crystal	space group	case	measured	method	remark	result
C₂Fe₅Mn₅Si₂	Cmcm	-	-	r²SCAN	-	magnetic moment per atom 1.31 μB/atom
PuTa₂Ru₃ intermetallic	P4/mmm	-	-	Meep, on r2SCAN	-	WGP ER (λ = 248 nm) 32.7 dB; 248 nm transmittance as a wire-grid polarizer 49 %
Hf₃Au₂ intermetallic	I4/mmm	-	-	r²SCAN	doubtful	average nearest-neighbor distance ⟨dNN⟩ 2.890 Å
TeO2	Pnma	-	TeO2 (P41212): static permittivity = 23.4 (single crystal, 298 K)	r2SCAN and r2SCAN+rVV10	-	static dielectric constant ε0 76.7
sodium bismuth telluride (Na₈Bi₂Te)	Immm	-	-	r2SCAN+rVV10 shifted to the HSE06 gap	-	long-wavelength index of refraction 2.91; electronic dielectric constant 8.47; refractive index n (λ = 589 nm) 3.56; long-wavelength birefringence 0.147; 589 nm birefringence 0.338; threshold energy for direct absorption of 1 per micrometer 0.74 eV
2H-molybdenum diselenide	P6₃/mmc	-	-	HSE06 + spin-orbit coupling	-	conductivity-to-relaxation-time ratio (undoped, a direction, 900 K) 0.0025 ×10¹⁸ per Ω m s; relaxation-time-normalized electrical conductivity of the undoped crystal parallel to the c axis at 900 K 0.0021 ×10¹⁸ per Ω m s
potassium manganese chloride (KMnCl₄)	C2/c	-	-	r2SCAN+U+rVV10	-	theoretical direct band gap 1.30 eV
barium aluminum germanide (Ba₂AlGe)	P2₁/m	-	-	r²SCAN	-	main component Vzz of the EFG tensor at Al -1.31 ×10²¹ V/m²; asymmetry parameter of the electric field gradient at Al 0.97; modulus of the aluminum nuclear quadrupole coupling e²Qq/h 4.64 MHz; frequency of the uppermost Al NQR line 1.23 MHz; main component Vzz of the EFG tensor at Ge -2.44 ×10²¹ V/m²; asymmetry parameter of the electric field gradient at Ge 0.69
Ti₅In intermetallic	Cmmm	-	-	PBEsol	-	volume per atom 17.2 Å³/atom
InGaV2O6	R3	-	-	r2SCAN+U	-	volumetric mass density 5.96 g cm⁻³; formation energy with respect to competing phases 51 meV/atom
Heusler AlCo₂Ta	-	+2% equibiaxial strain in (110), other strain components zero	-	MACE-MPA-0 (machine-learned potential)	-	strain energy 16.18 meV/atom; mean in-plane normal stress in the tension-positive convention 9.418 GPa
β-AsLiSe₂	-	As vacancy (VAs), at the chemical potential limit most favorable to the defect	-	r2SCAN with HSE06 band edges	-	E_form (EF at midgap) 0.83 eV